{"compound": "SbO2F", "space_group": "Cc", "method": "r2SCAN", "remark": "without LO-TO splitting", "highest zone-center phonon frequency [cm⁻¹]": 894}
{"compound": "orthorhombic SnHgAg2Te2S2", "space_group": "Fmm2", "method": "r2SCAN+rVV10", "remark": "has imaginary modes; without LO-TO splitting", "highest zone-center phonon frequency [cm⁻¹]": 300}